## monoclinic Ta4Nb2N3 (tantalum niobium nitride) in C2/m
PET-OMAD-S (machine-learned potential) results
unit-cell volume (Z = 2): 236.5 Å³

## orthorhombic Rh-Sn compound RhSn2 in Cmce
r2SCAN+rVV10 results
cell volume V (24 atoms): 485.8 Å³

## rhombohedral InGaAsSb in R3m
PBE results
unit cell volume (hexagonal axes, 12 atoms): 357.9 Å³

## monoclinic Lu2NiO5 (lutetium nickel oxide) in C2/c
r2SCAN+U results
conventional cell volume (Z = 4): 351.7 Å³
volume per atom: 10.99 Å³

## hexagonal Li-Cu-Zn compound Li6CuZn in P-6m2
LDA results
cell volume V: 114.4 Å³
number of atoms in the cell: 8

## monoclinic In5GaAsPSb4 in Cm
r2SCAN results
conventional cell volume: 750.7 Å³
number of atoms in the cell: 24

## tetragonal Hf-Ir compound HfIr in P4/mmm
PBEsol results
unit-cell volume: 33.77 Å³
number of formula units Z: 1

## tetragonal B2NP in P-4m2
mBEEF results
unit cell volume: 68.24 Å³
number of atoms in the cell: 8

## monoclinic Zr2TaSe6 (zirconium tantalum selenide) in C2/m
rVV10 results
unit-cell volume: 457.2 Å³
number of atoms in the cell: 18

## α-quartz GeO2
MACE-MPA-0+D3(BJ) (machine-learned potential) results
unit cell volume: 123.9 Å³
number of atoms in the cell: 9
volume per atom: 13.77 Å³

## orthorhombic Zr-Ta-Nb compound ZrTaNb6 in Amm2
r2SCAN results
unit cell volume (Z = 2): 296.9 Å³

## rutile OsO2
PBEsol results
volume of the unit cell: 63.82 Å³
number of atoms in the cell: 6

## ThPo4Te in Cmcm
r2SCAN+D4 results
unit cell volume (Z = 4): 998.4 Å³

## YScSn6 in P4/mmm
PBEsol results
cell volume V: 195.1 Å³
number of atoms in the cell: 8
volume per atom: 24.38 Å³

## tetragonal Hf-Cr compound Hf4Cr in I4/m
PET-OMat-S (machine-learned potential) results
conventional cell volume: 201.8 Å³
number of formula units Z: 2
volume per atom: 20.18 Å³

## monoclinic ZrS2 (zirconium sulfide) in P21/c
PBEsol results
unit cell volume: 238.4 Å³
number of atoms in the cell: 12

## ZrRh2Zn in P4/mmm
r2SCAN results
unit cell volume (Z = 1): 61.88 Å³

## Pb2HfZrO6 in R3m
PBE results
unit-cell volume (hexagonal axes): 444.9 Å³
number of formula units Z: 3

## tetragonal SrPbZrTiO6 in I-4
r2SCAN results
conventional cell volume (Z = 2): 260.5 Å³

## BaSrPd2Zn2 in P-3m1
WC results
volume of the conventional unit cell (6 atoms): 145.6 Å³
volume per atom: 24.27 Å³

## fcc Tb
r2SCAN results
unit cell volume: 127.6 Å³
number of atoms in the cell: 4

## LaVO3 in R-3c
PBEsol results
unit-cell volume (hexagonal axes, 30 atoms): 345.9 Å³

## monoclinic SrAu2GeS2Se2 in C2
r2SCAN results
cell volume V (16 atoms): 417.4 Å³

## SrNi4O8 in R-3m
r2SCANh results
conventional cell volume (hexagonal axes, Z = 3): 491.8 Å³

## trigonal Cs2K7Sb3 (cesium potassium antimonide) in P-3m1
optB86b-vdW results
unit cell volume: 459.0 Å³
number of formula units Z: 1

## cubic TiFeAs (titanium iron arsenide) in F-43m
r2SCAN results
unit cell volume: 183.4 Å³
number of formula units Z: 4

## orthorhombic Fe-Co-Mn compound Fe3Co2Mn in Cmmm
PBE results
unit cell volume (12 atoms): 137.7 Å³

## Hf2Zr2NbN5 in R-3m
r2SCAN results
unit-cell volume (hexagonal axes): 348.6 Å³
number of formula units Z: 3
volume per atom: 11.62 Å³

## orthorhombic Mn-Fe-Al compound Mn2FeAl in Imm2
r2SCAN results
unit cell volume (Z = 2): 103.6 Å³

## orthorhombic NbCI in Pmmn
r2SCAN+D3 results
volume of the conventional unit cell (6 atoms): 137.9 Å³

## hexagonal KAs4O6I in P6/mmm
PET-OMat-S (machine-learned potential) results
volume of the unit cell (Z = 1): 238.2 Å³
volume per atom: 19.85 Å³

## cubic Nb-Ir compound NbIr2 in Fd-3m
HSE12 results
unit cell volume (Z = 8): 375.7 Å³